First-principles data

- L12 PtFe3 [Pm-3m]: rSCAN cell volume (Z = 1) 52.24 Å³, volume per atom 13.06 Å³
- Sc4Se3O4 [Amm2]: OFR2 volume of the unit cell (Z = 2) 331.6 Å³
- HgCdS2 [P-4m2]: Stillinger-Weber (force field) unit cell volume 99.93 Å³, number of formula units Z 1
- Ta5NbN3 [Cm]: MACE-MPA-0 (machine-learned potential) unit cell volume (Z = 2) 244.9 Å³